Simulation summary

| Compound | Space group | Theory | Result |
|---|---|---|---|
| SbH3SO4F6 | P-1 | r²SCAN+rVV10 | occupation n_3p per S atom 1.4; S 3p-band center vs. VBM (occupied states) -6.41 eV; occupation n_2p per O atom 4.8; O 2p-band center vs. VBM (occupied states) -2.93 eV; occupation n_2p per F atom 5.6; F 2p-band center vs. VBM (occupied states) -2.11 eV |
| Gd2GeWO8 | I-4 | r2SCAN meta-GGA | occupation n_5d per Gd atom 1.1; Gd 5d-band center vs. VBM (occupied states) -3.01 eV; occupation n_4f per Gd atom 7.1; Gd 4f-band center vs. VBM (occupied states) -2.21 eV; occupation n_4s per Ge atom 0.6; Ge 4s-band center vs. VBM (occupied states) -6.23 eV |
| LiCrP2S6 | C2/c | r²SCAN+rVV10 | occupation n_3d per Cr atom 4.7; Cr 3d-band center vs. VBM (occupied states) -1.68 eV; occupation n_3p per P atom 2.9; occupation n_3p per S atom 4.6; S 3p-band center vs. VBM (occupied states) -2.37 eV |
| RhPbIO6 | P312 | r2SCAN meta-GGA | occupation n_6s per Pb atom 1.9; Pb 6s-band center vs. VBM (occupied states) -5.98 eV; occupation n_6p per Pb atom 0.7; Pb 6p-band center vs. VBM (occupied states) -4.56 eV; occupation n_4d per Rh atom 7.2; Rh 4d-band center vs. VBM (occupied states) -2.32 eV |
| Ag2MnO6P | C2/m | r²SCAN+U | occupation n_4d per Ag atom 9.7; mean energy of the filled silver 4d states measured from the Fermi level -2.48 eV; occupation n_3d per Mn atom 4.8; mean energy of the filled manganese 3d states measured from the Fermi level -4.48 eV; occupation n_3p per P atom 1.0; mean energy of the filled phosphorus 3p states measured from the Fermi level -6.47 eV |
| C3H6N8O3 | P21/c | r²SCAN+rVV10 | occupation n_2p per N atom 3.2; N 2p-band center vs. VBM (occupied states) -5.17 eV |
| Ga3Pd12W | P4/mmm | r2SCAN meta-GGA | occupation n_5d per W atom 4.6; mean energy of the filled tungsten 5d states measured from the Fermi level -3.67 eV; occupation n_4d per Pd atom 9.3; mean energy of the filled palladium 4d states measured from the Fermi level -2.99 eV; occupation n_4s per Ga atom 1.2; mean energy of the filled gallium 4s states measured from the Fermi level -6.41 eV |
| FrCuCm2S4 | Cmcm | r²SCAN+rVV10 | occupation n_3d per Cu atom 9.7; Cu 3d-band center vs. VBM (occupied states) -1.77 eV; occupation number n_6d per Cm atom 1.9; occupation number n_5f per Cm atom 7.1; ε_5f − E_VBM (Cm, occupied states) -2.98 eV; occupation n_3p per S atom 4.8 |